Simulation summary

At the DFT (r2SCAN) level, Mg₃UN₄ (space group I4/mmm) shows a magnetic moment of 0.00 μB per formula unit.

According to PBE+D3(BJ), VSn₂S₃Se₃ (space group Cm) (remark: another spin order may be lower) has a magnetic moment of 1.02 μB per formula unit.

According to DFT (r2SCAN), Y₈Zn₂In (space group C2/m) has a magnetic moment of 0.00 μB per formula unit.

At the DFT (r2SCAN) level, bismuth metasilicate (space group Cmc2₁) shows a magnetic moment of 0.00 μB per formula unit.

According to DFT (r2SCAN), KFeZrS₃ (space group Cmcm) has a magnetic moment of 3.0 μB per formula unit.

At the r2SCAN+rVV10 level, WTeSe (space group P6₃mc) shows a magnetic moment of 0.00 μB per formula unit.

At the r2SCAN+rVV10 level, Ti₂TaMo₂ (space group R-3m) (remark: the magnetic order is undecided) shows a magnetic moment of 0.22 μB per formula unit.

According to hybrid DFT (HSE06), InSnCrCl₆ (space group P3) (remark: another spin order may be lower) has a magnetic moment of 3.00 μB per formula unit.

At the LDA (VWN) level, LuGdTe2 (space group R-3m) (remark: another spin order may be lower) shows a magnetic moment of 6.80 μB per formula unit.

At the AM05 level, Sc₂MnAuC (space group P4/mmm) (remark: not the ground state) shows a magnetic moment of 2.29 μB per formula unit.

At the HSEsol level, rocksaline MgMoN₂ shows a magnetic moment of 0.00 μB per formula unit.

At the DFT (r2SCAN) level, Dy₅Lu₃Mg₂Ir₂ (space group F-43m) (remark: 4f moments left out) shows a magnetic moment of 0.00 μB per formula unit.

At the DFT (r2SCAN) level, CrAl₄ (space group I4/m) shows a magnetic moment of 0.00 μB per formula unit.

At the r2SCAN+U level, Ba₈Co₈O₂₃ (space group P6₃/mmc) (remark: the magnetic order is undecided) shows a magnetic moment of 14.00 μB per formula unit.

According to r2SCAN+rVV10, NiAs-type nickel bismuthide has a magnetic moment of 0.00 μB per formula unit.

According to DFT (r2SCAN), Zr₂SiAs₃ (space group P-4m2) has a magnetic moment of 0.00 μB per formula unit.

According to hybrid DFT (HSE06), cubic elpasolite cesium lithium lanthanum bromide has a magnetic moment of 0.00 μB per formula unit.

According to DFT-PBE, calcite-type nickel(II) carbonate (remark: not the ground state) has a magnetic moment of 2.0 μB per formula unit.

At the DFT (LDA) level, chromium disulfide (space group Pa-3) shows a magnetic moment of 2.05 μB per formula unit.

According to r2SCAN+U, Cs₂CrO₃ (space group Cmce) has a magnetic moment of 0.00 μB per formula unit.

At the hybrid DFT (HSE06) level, CrRh2Ni9 (space group P4/mmm) (remark: another spin order may be lower) shows a magnetic moment of 13.97 μB per formula unit.

According to DFT (r2SCAN), CuMgMo₂N₃ (space group P3m1) has a magnetic moment of 0.00 μB per formula unit.

According to DFT (r2SCAN), MgRhP (space group P-62m) has a magnetic moment of 0.00 μB per formula unit.

According to DFT (r2SCAN), Bi2FeAlO6 (space group P4/mmm) (remark: doubtful; another spin order may be lower) has a magnetic moment of 4.68 μB per formula unit.